At the r2SCAN with HSE06 band edges level, copper on the magnesium site in magnesium sulfate [Cmcm] (in the growth limit that most favours this defect) shows a formation energy at the VBM for charge state -1 of 4.32 eV.
At the DFT (r2SCAN) level, Sc3CuZn2 [Cmmm] shows a shortest Sc–Cu bond length of 2.80 Å and a shortest Sc–Zn bond length of 2.86 Å.
At the DFT (r2SCAN) level, the (100) surface of Fe2AlB2 [P4/mbm] (8.3 Å film) shows a D(E) averaged from about 0.2 eV below to about 0.2 eV above EF of 0.380 states/eV per atom, a spin polarisation of the electronic states near the Fermi level of -9.24 % and a maximum local spin moment of 2.057 Bohr magnetons.
According to DFT (r2SCAN), the (11-20) surface of YMgZn [P-62m] (ending in half a plane of Mg over 2 Y) has a work function Φ of 3.0 eV.
At the r2SCAN with HSE06 band edges level, Zr on Sc's site in Sc3GaO6 [R-3] (remark: further charges may be stable) shows a (1+/0) level relative to the valence band maximum of 5.43 eV and a (1+/0) level's depth below the conduction band minimum of 0.83 eV.
At the hybrid DFT (HSE06) level, Ca2Sn3O8 [C2/m] shows an atomic volume of 14 Å³ per atom.
According to DFT (r2SCAN), BaMg2PdGa [P4/mmm] has an interband ε2 at 0.5 eV of 18, an interband ε2 at 0.75 eV of 18, an interband ε2 at 1 eV of 19, an interband ε2 at 1.25 eV of 15, an interband ε2 at 1.5 eV of 14 and an interband ε2 at 2 eV of 19.
According to DFT (r2SCAN), a (111)-oriented surface of Heusler Pd2ZrSn (top layer a half-occupied layer of Sn, then Pd) has an average surface stress (fxx + fyy)/2 (positive in tension) of 1.6 N/m.
According to hybrid DFT (HSE06), glassy Te-Ge-S-Si-Ga (28 at.% Ge, 27.9 at.% S, 10 at.% Si and 5 at.% Ga, balance Te) (remark: a learned potential made the glass) has a computed electronic band gap ignoring tail states of 1.883 eV.
According to DFT (r2SCAN), Nb3C2 [Fddd] has an interband ε2 at 3 eV of 15 and an interband ε2 at 5 eV of 12.
At the DFT (r2SCAN) level, MgGa8Al2 [P-1] shows an electric field gradient Vzz at Mg of -0.61 ×10²¹ V/m², a Mg-site field-gradient asymmetry parameter of 0.19, a magnitude of CQ(Mg) of 2.93 MHz, a Mg NQR frequency ν_NQR (highest line) of 0.873 MHz, an electric field gradient Vzz at Al of 0.55 ×10²¹ V/m² and an Al-site field-gradient asymmetry parameter of 0.16.
At the r2SCAN+rVV10 level, RbScInTe3 [P21/m] shows an atomic volume of 35 Å³ per atom.
According to HSE06 + SOC, TiAsTe [Immm] has an intrinsic σ/τ at 300 K of 34 ×10¹⁸ per Ω m s, an intrinsic σ/τ at 600 K of 37 ×10¹⁸ per Ω m s and an intrinsic σ/τ at 900 K of 42 ×10¹⁸ per Ω m s.
At the DFT (r2SCAN) level, Ni5PdB2 [Immm] shows a shear modulus G of 74.1 GPa, an elastic modulus (E) of 200 GPa, a Poisson's ratio σ of 0.35, a ρ of 8.62 g/cm3, a bulk modulus of 215 GPa and a universal anisotropy index A^U of 1.2.
At the DFT (r2SCAN) level, Tl2MgMnO6 [R3] shows a formation energy per atom of -1.6 eV/atom.
According to DFT-PBEsol, WCrSi4C6 [P3m1] has a D(E) averaged from about 0.4 eV below to about 0.4 eV above EF of 0.280 states/eV per atom, a spin polarisation of the electronic states near the Fermi level of 15.67 % and a maximum local spin moment of 1.887 Bohr magnetons.
According to r2SCAN+rVV10, glassy Si22Al19.5O29.3N29.3 (remark: a learned potential made the glass) has a mass density of 2.97 g/cm3.
At the r2SCAN+rVV10 with HSE06 band edges level, the orthorhombic cadmium diphosphide (100)/cubic strontium telluride (100) heterojunction shows an Ev(CdP2) - Ev(SrTe) of 0.31 eV and an Ec(CdP2) - Ec(SrTe) of 0.23 eV.
According to r2SCAN + SOC, electrons in InI [Cmcm] has a S (300 K, doping 1e+18 cm⁻³) of -380 uV/K, a S (300 K, doping 1e+19 cm⁻³) of -192 uV/K, a S (300 K, doping 1e+20 cm⁻³) of -60 uV/K and a S (300 K, doping 1e+21 cm⁻³) of -42 uV/K.
At the r2SCAN+rVV10 level, ZnV2O2F8 [P-1] shows a constant-volume specific heat (Cv, 298 K) of 0.724 kJ/(kg K).
At the DFT (r2SCAN) level, ZrRhGa [P-62m] shows a formation energy per atom of -0.9 eV/atom.
According to DFT (r2SCAN), Ba2MgPt2Sn3 [Cm] has a shortest Mg–Pt bond length of 2.69 Å, a shortest Pt–Sn bond length of 2.76 Å and a shortest Ba–Pt bond length of 3.41 Å.
At the DFT (r2SCAN) level, WCr4Ga [F-43m] shows a Bader volume averaged over W sites of 17.8 Å^3, a Bader volume averaged over Cr sites of 11.1 Å^3 and a Bader volume averaged over Ga sites of 13.4 Å^3.
According to r2SCAN+U, CeAc2CrO6 [Fm-3m] has a real part of the dielectric function at 633 nm of 5.5 and an imaginary part of the dielectric function at 633 nm of 0.61.